First-principles data

The dilute limit of P doping in NiBi (Cmcm) was studied in r²SCAN (remark: it replaces Bi; with a chemical potential of 0.0 eV for the replaced atom), where its heat of solution from its element equals -0.64 eV.